Computed values

Compound; Space group; Method; VB spin splitting [meV]; k-linear spin-splitting coefficient of the valence band [eV Å]; Spin-orbit-induced spin splitting in the conduction band [meV]; Spin-splitting parameter α of the conduction band [eV Å]
C8H24La2O20P4; P-1; r2SCAN+SOC; 0.00; 0.00; 0.00; 0.00
strontium yttrate (SrY2O4); Fd-3m; r2SCAN+SOC; 0.00; 0.00; 0.00; 0.00
rubidium tribromoplumbate (RbPbBr3); Pnma; r2SCAN+SOC; 0.00; 0.00; 0.00; 0.00
C15H18N2O5; P-1; r2SCAN+SOC; 0.00; 0.00; 0.00; 0.00